| Formula | Symmetry | Method | Remark | Result |
|---|---|---|---|---|
| Mn₃KSb₄ | P3̄m1 | r2SCAN meta-GGA | the magnetic order is undecided | net magnetic moment 10.39 μB per formula unit |
| AgPt₂Fe | P4/mmm | r2SCAN meta-GGA | other calculations of this phase find no net moment | total spin moment 3.98 μB/formula unit |
| MoTeSe | P6̄m2 | vdW-DF-cx | - | net magnetic moment 0.00 μB per formula unit |
| La2CdTl | Fm-3m | r2SCAN meta-GGA | - | magnetic moment 0.95 μB per formula unit |